Calculated properties

r2SCAN+D4 predicts that Ag6Mo10O33 in P-1 has a unit cell volume of 641.9 Å³, a number of formula units Z of 1 and a volume per atom of 13.10 Å³.
EAM (force field) gives Co3Pd in P-6m2 a unit cell volume (4 atoms) of 48.85 Å³ and a volume per atom of 12.21 Å³.
PBE gives Ga4P2AsSb in P-42m a unit cell volume of 189.5 Å³ and a number of formula units Z of 1.
PBEsol predicts that half-Heusler PtSbSc has a unit cell volume (12 atoms) of 251.6 Å³.
TM gives Cu3Au-type Ir3Nb a unit cell volume (Z = 1) of 58.74 Å³.
r²SCAN predicts that AgIrMg2 in P4/mmm has a unit cell volume (Z = 1) of 65.16 Å³.
PET-OMat-S (machine-learned potential) gives AgF6K2Tl in Fm-3m a unit cell volume of 759.6 Å³ and a number of formula units Z of 4.
r²SCAN predicts that H5LiNa4 in Immm has a unit cell volume of 254.2 Å³, a number of formula units Z of 2 and a volume per atom of 12.71 Å³.
PBE predicts that Ge3La5 in P6_3/mcm has a unit cell volume (Z = 2) of 489.6 Å³.
r²SCAN gives MgGeS3 in Pnma a unit cell volume (Z = 4) of 365.6 Å³.
PBEsol gives Hf2N3Ru in Immm a unit cell volume of 130.6 Å³ and a number of formula units Z of 2.
PBE predicts that O6SnSr2Zr in P4/mmm has a unit cell volume (Z = 1) of 142.1 Å³.
HSE06 predicts that AlCa3N3 in P4/mmm has a unit cell volume (Z = 1) of 114.1 Å³.
MS1 gives Cr6PSn in Pm-3 a unit cell volume of 97.14 Å³ and a number of atoms in the cell of 8.
HSE06 predicts that CdCu2I4 in I-42m has a unit cell volume (14 atoms) of 481.4 Å³ and a volume per atom of 34.39 Å³.
HSE06 gives chalcopyrite lithium indium telluride a unit cell volume of 530.2 Å³ and a number of formula units Z of 4.
r2SCAN+U gives Ba3Co2FeO8 in P3m1 a unit cell volume (14 atoms) of 208.5 Å³.
r²SCAN predicts that LaSe8Y3 in Cm has a unit cell volume (Z = 2) of 662.2 Å³.
LDA predicts that antimony arsenide in R3m has a unit cell volume (hexagonal axes, Z = 3) of 147.5 Å³ and a volume per atom of 24.58 Å³.
r²SCAN predicts that CuLa2Te4 in P2_1 has a unit cell volume of 431.5 Å³ and a number of atoms in the cell of 14.
r²SCAN gives ZrNiPb in F-43m a unit cell volume (12 atoms) of 237.8 Å³ and a volume per atom of 19.82 Å³.
PBEsol gives In2GaAlN4 in Pm a unit cell volume of 104.8 Å³ and a number of formula units Z of 1.
PET-OMAD-S (machine-learned potential) predicts that Nowotny–Juza lithium zinc arsenide has a unit cell volume (Z = 4) of 203.2 Å³.
HSE12 gives NiCo2Sn2 in P-6m2 (remark: not the ground state; doubtful) a unit cell volume (Z = 1) of 83.21 Å³.